P-4m2 InGaAs2(112) [zincblende (110)] on I-42d AgAlS2(101)
functional: r2SCAN+rVV10
work of separation: 0.81 J/m²
shortest distance across: 2.36 Å
interface dipole: -0.43 eV